DFT results

r2SCAN+U+rVV10 shifted to the HSE06 gap predicts that CoMn2O6 (Cmce) has an onset of direct absorption at 1 per μm of 2.96 eV, a calculated onset above band gap of 0.35 eV, an onset of direct absorption at 10 per μm of 3.15 eV, a direct absorption at 589 nm of 0.00 per μm and an efficiency of an ideal solar cell 0.5 μm thick by direct absorption of 4.8 %.